Computed values

| Formula | Space group | Functional | Result |
|---|---|---|---|
| cubic Ag2MoO4 | - | r2SCAN meta-GGA | DOS effective mass m_d* of the conduction band 0.91 m_e; conduction-band effective DOS at 300 K 2.2e+19 cm^-3; spacing of the two lowest CBs 0.46 eV; hole eff. mass 3.8 m_e; hole DOS effective mass 6.9 m_e; hole effective density of states (Nv) at 300 K 4.5e+20 cm^-3 |
| RaY2NiO5 | Immm | r2SCAN+U | DOS effective mass m_d* of the conduction band 0.78 m_e; conduction-band effective DOS at 300 K 1.7e+19 cm^-3; energy separation to the next conduction band of the same spin 0.39 eV; hole eff. mass 1.5 m_e; hole DOS effective mass 2.3 m_e; hole effective density of states (Nv) at 300 K 8.7e+19 cm^-3 |
| C10H4F2O2S | Pnma | r2SCAN+rVV10 | DOS effective mass m_d* of the conduction band 5.4 m_e; conduction-band effective DOS at 300 K 3.2e+20 cm^-3; spacing of the two lowest CBs 0.00 eV; hole eff. mass 16 m_e; hole DOS effective mass 15 m_e; hole effective density of states (Nv) at 300 K 1.4e+21 cm^-3 |
| Ca2VH6 | Fm-3m | r2SCAN meta-GGA | DOS effective mass m_d* of the conduction band 2.3 m_e; conduction-band effective DOS at 300 K 8.5e+19 cm^-3; energy separation to the next conduction band of the same spin 0.00 eV; hole eff. mass 23 m_e; hole DOS effective mass 22 m_e; hole effective density of states (Nv) at 300 K 2.6e+21 cm^-3 |
| Ra3SrSn2O6 | P-3m1 | r2SCAN meta-GGA | DOS effective mass m_d* of the conduction band 1.2 m_e; conduction-band effective DOS at 300 K 3.1e+19 cm^-3; spacing of the two lowest CBs 1.85 eV; hole eff. mass 1.1 m_e; hole DOS effective mass 1.2 m_e; hole effective density of states (Nv) at 300 K 3.4e+19 cm^-3 |
| RaTe3 | P-421m | r2SCAN+rVV10 | DOS effective mass m_d* of the conduction band 1.0 m_e; conduction-band effective DOS at 300 K 2.5e+19 cm^-3; spacing of the two lowest CBs 0.25 eV; hole eff. mass 1.9 m_e; hole DOS effective mass 6.8 m_e; hole effective density of states (Nv) at 300 K 4.4e+20 cm^-3 |
| MgCuP | P4/nmm | r2SCAN meta-GGA | DOS effective mass m_d* of the conduction band 1.3 m_e; conduction-band effective DOS at 300 K 3.8e+19 cm^-3; spacing of the two lowest CBs 0.00 eV; hole eff. mass 0.28 m_e; hole DOS effective mass 1.0 m_e; hole effective density of states (Nv) at 300 K 2.5e+19 cm^-3 |
| Li6TeO6 | R-3 | r2SCAN meta-GGA | DOS effective mass m_d* of the conduction band 0.60 m_e; conduction-band effective DOS at 300 K 1.2e+19 cm^-3; spacing of the two lowest CBs 2.75 eV; hole eff. mass 5.4 m_e; hole DOS effective mass 20 m_e; hole effective density of states (Nv) at 300 K 2.2e+21 cm^-3 |
| CoAl2Cl8 | C2/c | r2SCAN+U+rVV10 | DOS effective mass m_d* of the conduction band 22 m_e; conduction-band effective DOS at 300 K 2.6e+21 cm^-3; energy separation to the next conduction band of the same spin 0.64 eV; hole eff. mass 6.2 m_e; hole DOS effective mass 6.0 m_e; hole effective density of states (Nv) at 300 K 3.7e+20 cm^-3 |
| C11H12ClF3N2O2RuS | P-1 | r2SCAN+rVV10 | DOS effective mass m_d* of the conduction band 6.3 m_e; conduction-band effective DOS at 300 K 4e+20 cm^-3; spacing of the two lowest CBs 0.12 eV; hole eff. mass 17 m_e; hole DOS effective mass 12 m_e; hole effective density of states (Nv) at 300 K 9.9e+20 cm^-3 |
| Ge3Si13 | P1 | r2SCAN meta-GGA | DOS effective mass m_d* of the conduction band 1.0 m_e; conduction-band effective DOS at 300 K 2.5e+19 cm^-3; spacing of the two lowest CBs 0.16 eV; hole eff. mass 0.32 m_e; hole DOS effective mass 0.98 m_e; hole effective density of states (Nv) at 300 K 2.4e+19 cm^-3 |
| RbNaPuO3 | P21/m | r2SCAN meta-GGA | DOS effective mass m_d* of the conduction band 15 m_e; conduction-band effective DOS at 300 K 1.5e+21 cm^-3; energy separation to the next conduction band of the same spin 0.17 eV; hole DOS effective mass 18 m_e; hole effective density of states (Nv) at 300 K 1.9e+21 cm^-3; spacing between the uppermost valence band and the next one of like spin 0.07 eV |
| K3NaAg2As2 | Pm | r2SCAN+rVV10 | DOS effective mass m_d* of the conduction band 0.37 m_e; conduction-band effective DOS at 300 K 5.6e+18 cm^-3; spacing of the two lowest CBs 0.29 eV; hole eff. mass 2.0 m_e; hole DOS effective mass 1.9 m_e; hole effective density of states (Nv) at 300 K 6.8e+19 cm^-3 |
| Na2TlYCl6 | R-3 | r2SCAN+rVV10 | DOS effective mass m_d* of the conduction band 2.9 m_e; conduction-band effective DOS at 300 K 1.2e+20 cm^-3; spacing of the two lowest CBs 0.03 eV; hole eff. mass 3.6 m_e; hole DOS effective mass 5.7 m_e; hole effective density of states (Nv) at 300 K 3.4e+20 cm^-3 |
| MgMn4O4F6 | P1 | r2SCAN+U | DOS effective mass m_d* of the conduction band 8.0 m_e; conduction-band effective DOS at 300 K 5.7e+20 cm^-3; energy separation to the next conduction band of the same spin 0.65 eV; absolute energy difference between the majority- and minority-spin conduction band edges 0.02 eV; hole eff. mass 15 m_e; hole DOS effective mass 14 m_e |
| AgNiO(AsO4) | P-1 | r2SCAN+U | DOS effective mass m_d* of the conduction band 5.6 m_e; conduction-band effective DOS at 300 K 3.3e+20 cm^-3; energy separation to the next conduction band of the same spin 0.00 eV; hole eff. mass 4.1 m_e; hole DOS effective mass 5.7 m_e; hole effective density of states (Nv) at 300 K 3.4e+20 cm^-3 |
| Li4CoPoO6 | C2 | r2SCAN+U | DOS effective mass m_d* of the conduction band 0.79 m_e; conduction-band effective DOS at 300 K 1.8e+19 cm^-3; energy separation to the next conduction band of the same spin 0.49 eV; hole eff. mass 3.0 m_e; hole DOS effective mass 3.4 m_e; hole effective density of states (Nv) at 300 K 1.5e+20 cm^-3 |
| PbHgCl4 | C2/c | r2SCAN+rVV10 | DOS effective mass m_d* of the conduction band 1.4 m_e; conduction-band effective DOS at 300 K 4.4e+19 cm^-3; spacing of the two lowest CBs 0.68 eV; hole eff. mass 1.4 m_e; hole DOS effective mass 1.4 m_e; hole effective density of states (Nv) at 300 K 4.1e+19 cm^-3 |
| TlPdF4 | C2/c | r2SCAN meta-GGA | DOS effective mass m_d* of the conduction band 3.5 m_e; conduction-band effective DOS at 300 K 1.6e+20 cm^-3; energy separation to the next conduction band of the same spin 0.00 eV; hole eff. mass 4.2 m_e; hole DOS effective mass 5.1 m_e; hole effective density of states (Nv) at 300 K 2.9e+20 cm^-3 |
| KSrTbBr6 | P-31c | r2SCAN+rVV10 | DOS effective mass m_d* of the conduction band 6.4 m_e; conduction-band effective DOS at 300 K 4.1e+20 cm^-3; spacing of the two lowest CBs 0.00 eV; hole eff. mass 3.1 m_e; hole DOS effective mass 5.0 m_e; hole effective density of states (Nv) at 300 K 2.8e+20 cm^-3 |
| CsAcS2 | R-3m | r2SCAN+rVV10 | DOS effective mass m_d* of the conduction band 1.3 m_e; conduction-band effective DOS at 300 K 3.6e+19 cm^-3; spacing of the two lowest CBs 2.24 eV; hole eff. mass 1.9 m_e; hole DOS effective mass 6.7 m_e; hole effective density of states (Nv) at 300 K 4.3e+20 cm^-3 |
| ZnTe2O5 | Pbcn | r2SCAN meta-GGA | DOS effective mass m_d* of the conduction band 1.7 m_e; conduction-band effective DOS at 300 K 5.6e+19 cm^-3; spacing of the two lowest CBs 0.00 eV; hole eff. mass 0.68 m_e; hole DOS effective mass 0.81 m_e; hole effective density of states (Nv) at 300 K 1.8e+19 cm^-3 |
| Fr2SiS3 | C2/m | r2SCAN+rVV10 | DOS effective mass m_d* of the conduction band 2.0 m_e; conduction-band effective DOS at 300 K 7.2e+19 cm^-3; spacing of the two lowest CBs 0.38 eV; hole eff. mass 5.6 m_e; hole DOS effective mass 7.6 m_e; hole effective density of states (Nv) at 300 K 5.3e+20 cm^-3 |
| KTlTcCl6 | P-31c | r2SCAN+rVV10 | DOS effective mass m_d* of the conduction band 18 m_e; conduction-band effective DOS at 300 K 1.8e+21 cm^-3; energy separation to the next conduction band of the same spin 0.00 eV; hole eff. mass 3.1 m_e; hole DOS effective mass 4.3 m_e; hole effective density of states (Nv) at 300 K 2.2e+20 cm^-3 |
| Mg2WMoO6 | P1 | r2SCAN+U | DOS effective mass m_d* of the conduction band 7.7 m_e; conduction-band effective DOS at 300 K 5.3e+20 cm^-3; energy separation to the next conduction band of the same spin 0.06 eV; hole eff. mass 4.3 m_e; hole DOS effective mass 7.6 m_e; hole effective density of states (Nv) at 300 K 5.3e+20 cm^-3 |
| Li2SnGeCl6 | R3 | r2SCAN+rVV10 | DOS effective mass m_d* of the conduction band 3.4 m_e; conduction-band effective DOS at 300 K 1.6e+20 cm^-3; spacing of the two lowest CBs 0.43 eV; hole eff. mass 8.5 m_e; hole DOS effective mass 13 m_e; hole effective density of states (Nv) at 300 K 1.1e+21 cm^-3 |
| SiP | R-3m | r2SCAN+rVV10 | DOS effective mass m_d* of the conduction band 1.6 m_e; conduction-band effective DOS at 300 K 5e+19 cm^-3; spacing of the two lowest CBs 0.06 eV; hole eff. mass 0.41 m_e; hole DOS effective mass 0.78 m_e; hole effective density of states (Nv) at 300 K 1.7e+19 cm^-3 |
| Mn2ScTaO6 | P21/c | r2SCAN+U | DOS effective mass m_d* of the conduction band 1.3 m_e; conduction-band effective DOS at 300 K 3.6e+19 cm^-3; energy separation to the next conduction band of the same spin 0.20 eV; hole eff. mass 4.5 m_e; hole DOS effective mass 4.6 m_e; hole effective density of states (Nv) at 300 K 2.4e+20 cm^-3 |
| CuMn2O4 | Imma | r2SCAN+U | DOS effective mass m_d* of the conduction band 0.31 m_e; conduction-band effective DOS at 300 K 4.2e+18 cm^-3; energy separation to the next conduction band of the same spin 0.46 eV; absolute energy difference between the majority- and minority-spin conduction band edges 1.30 eV; hole eff. mass 2.4 m_e; hole DOS effective mass 2.1 m_e |
| Co3NbO8 | Cc | r2SCAN+U | DOS effective mass m_d* of the conduction band 8.4 m_e; conduction-band effective DOS at 300 K 6.1e+20 cm^-3; energy separation to the next conduction band of the same spin 0.08 eV; hole eff. mass 4.8 m_e; hole DOS effective mass 6.8 m_e; hole effective density of states (Nv) at 300 K 4.4e+20 cm^-3 |
| C12H12N2OS | P21 | r2SCAN+rVV10 | DOS effective mass m_d* of the conduction band 3.5 m_e; conduction-band effective DOS at 300 K 1.6e+20 cm^-3; spacing of the two lowest CBs 0.00 eV; hole eff. mass 40 m_e; hole DOS effective mass 23 m_e; hole effective density of states (Nv) at 300 K 2.8e+21 cm^-3 |
| CsIrS2 | R-3m | r2SCAN meta-GGA | DOS effective mass m_d* of the conduction band 1.6 m_e; conduction-band effective DOS at 300 K 4.9e+19 cm^-3; spacing of the two lowest CBs 0.88 eV; hole eff. mass 0.99 m_e; hole DOS effective mass 4.3 m_e; hole effective density of states (Nv) at 300 K 2.3e+20 cm^-3 |